Computed values

Q: What does r2SCAN meta-GGA give for the yttrium platinum silicide Y2Pt3Si (space group Pmc21)?
A: The unit cell volume (Z = 4) is 456.7 Å³.

Q: What does r2SCAN meta-GGA give for LiN3 (space group R-3m)?
A: The unit cell volume (hexagonal axes) is 429.8 Å³ and the number of formula units Z is 9.

Task: estimate the r2SCAN meta-GGA result for Mg7Se3Te4 (space group R3m).
Answer: unit cell volume (hexagonal axes) 1278 Å³, number of formula units Z 3 and volume per atom 30.43 Å³

Task: estimate the r2SCAN meta-GGA result for intermetallic K5Na24 (space group I-43m).
Answer: unit-cell volume 2528 Å³, number of formula units Z 2 and volume per atom 43.59 Å³

Task: estimate the DFT-LDA result for Ga2TeSe (space group R3m).
Answer: unit cell volume (hexagonal axes) 315.9 Å³, number of formula units Z 3 and volume per atom 26.33 Å³

Task: estimate the DFT (PBEsol) result for cubic magnesium germanide.
Answer: unit cell volume 257.7 Å³ and number of formula units Z 4

Q: What does GFN1-xTB (tight binding) give for the tin silicide SnSi3 (space group P-6m2)?
A: The unit-cell volume (8 atoms) is 193.9 Å³.

Task: estimate the HSE06 hybrid DFT result for InGaPSb (space group P3m1).
Answer: cell volume 108.9 Å³, number of atoms in the cell 4 and volume per atom 27.23 Å³